First-principles data

Compound  Space group  Method  Result
Mn15Co4Ga  P4/mmm  r2SCAN meta-GGA  bulk elastic modulus 101 GPa
K₂CdFeF₆  I4/mmm, #139  r2SCAN+U  distance to the convex hull 15 meV atom⁻¹; ρ 3.89 g/cc
Gd₂SiI₂  P-3m1, #164  r2SCAN+rVV10 shifted to the HSE06 gap  calculated E_onset − Eg 0.29 eV; direct absorption edge (α = 10 μm⁻¹) 0.77 eV; direct-transition absorption coefficient α(589 nm) 23 per μm; limiting efficiency of a 0.5-micrometre-thick solar cell based on the direct absorption spectrum 8.6 %
KRbGa₂F₆  P1, #1  PET-MAD-S 1.6 (machine-learned potential)  atomic volume 18.2 Å^3/atom